Computed values

| crystal | symmetry | functional | volume of the unit cell (Z = 1) [Å³] |
|---|---|---|---|
| Ag3Hg2In3Te4Se4 | P2 | PET-MAD-S 1.6 (machine-learned potential) | 500.1 |
| Ca3SiO5 | P-43m | r2SCAN meta-GGA | 122.3 |